First-principles data

## Al4NiCo5Ti2 (#139)
HISS results
remark: doubtful: the cells may differ in a second way, such as a distortion that only some of them made, so their differences needn't come from the stated change
unit cell volume: 278.9 Å³
number of atoms in the cell: 24

## Ga2Nb3Ti (#65)
DFT (PBEsol) results
volume of the conventional unit cell: 194.9 Å³
number of atoms in the cell: 12
volume per atom: 16.24 Å³

## rhombohedral perovskite potassium metaniobate
vdW-DF-C09 results
volume of the conventional unit cell (hexagonal axes, Z = 3): 192.1 Å³

## Hg2ZnTe3 (Imm2)
PBEsol+D3(BJ) results
volume of the unit cell (12 atoms): 373.4 Å³

## Sr2CaSn5 (Cmcm)
DFT (r2SCAN) results
unit cell volume: 976.0 Å³
number of atoms in the cell: 32
volume per atom: 30.50 Å³

## TcMnBr6 (#148)
r2SCAN+U results
conventional cell volume (hexagonal axes, 24 atoms): 651.4 Å³

## thallium iodate (TlIO3) (#160)
hybrid DFT (HSE06) results
unit-cell volume (hexagonal axes): 291.9 Å³
number of formula units Z: 3
volume per atom: 19.46 Å³

## Cu2InAlS3Se (P1)
DFT (r2SCAN) results
volume of the unit cell: 164.0 Å³
number of formula units Z: 1

## Bi2In2Sb2Se9 (C2/m)
rev-vdW-DF2 results
volume of the unit cell (Z = 2): 823.7 Å³

## H5NF2 (#44)
rVV10 results
conventional cell volume (16 atoms): 137.3 Å³
volume per atom: 8.583 Å³

## Pd2CoRhAs2 (#115)
HISS results
cell volume V: 85.43 Å³
number of atoms in the cell: 6

## SnInNb6 (#200)
DFT (r2SCAN) results
unit cell volume (Z = 1): 149.4 Å³
volume per atom: 18.68 Å³

## GeO (P4/nmm)
hybrid DFT (HSE06) results
unit cell volume (Z = 2): 57.08 Å³

## CuRuSeTe (R3m)
DFT (PBEsol) results
volume of the conventional unit cell (hexagonal axes): 216.4 Å³
number of atoms in the cell: 12

## ZnBa2NAs (#11)
DFT (r2SCAN) results
unit cell volume: 261.5 Å³
number of atoms in the cell: 10
volume per atom: 26.15 Å³

## CsCl-type GaRu
DFT (PBEsol) results
unit cell volume: 26.75 Å³
number of formula units Z: 1